DFT results

HSE06+SOC gives GaHf<sub>2</sub>Pt<sub>2</sub>Sb (space group I-42d, no. 122) an intrinsic carrier concentration at 600 K of 9.7e+14 cm⁻³ and an intrinsic carrier concentration at 900 K of 9.9e+16 cm⁻³.